DFT results

r2SCAN+SOC run on rhombohedral ordered NbGa0.5Al1.5 [R-3m, rhombohedral] finished: unit-cell volume (hexagonal axes, 18 atoms) = 280.9 Å³, volume per atom = 15.60 Å³
PBEsol run on tetragonal ordered Sc0.4Ga0.2Al0.4N [I-4m2, tetragonal] finished: unit-cell volume = 241.7 Å³, number of atoms in the cell = 20
r2SCAN run on Au2Cu3 [R-3m] finished: unit-cell volume (hexagonal axes, Z = 3) = 214.5 Å³
r2SCAN run on cubic Ta3Co8Si3 [Fm-3m, cubic] finished: unit-cell volume (Z = 8) = 1355 Å³, volume per atom = 12.10 Å³
r2SCAN run on tetragonal Sc2CoRh [P4/mmm, tetragonal] finished: unit-cell volume = 64.12 Å³, number of formula units Z = 1, volume per atom = 16.03 Å³
r2SCAN+rVV10 run on Cs3Tl3CdBr8 [R-3m] finished: unit-cell volume (hexagonal axes) = 1891 Å³, number of formula units Z = 3
r2SCAN+D3(BJ) run on monoclinic LiYBr4 [P2/m, monoclinic] finished: unit-cell volume (6 atoms) = 174.7 Å³, volume per atom = 29.11 Å³
rVV10 run on SnGeS2 [P4/mmm] finished: unit-cell volume (4 atoms) = 93.59 Å³, volume per atom = 23.40 Å³
SevenNet-0 (machine-learned potential) run on tetragonal LuLaSn6 [P4/mmm, tetragonal] finished: unit-cell volume (Z = 1) = 214.1 Å³
r2SCAN0 run on kosmochlor (NaCrSi2O6) finished: unit-cell volume (Z = 4) = 413.6 Å³, volume per atom = 10.34 Å³
HSE06 run on rhombohedral RbBaNiIrO6 [R-3m, rhombohedral] finished: unit-cell volume (hexagonal axes) = 829.2 Å³, number of formula units Z = 6
SevenNet-0 (machine-learned potential) run on tetragonal Ti3Ru5Al2 [P4/mmm, tetragonal] finished: unit-cell volume (10 atoms) = 142.3 Å³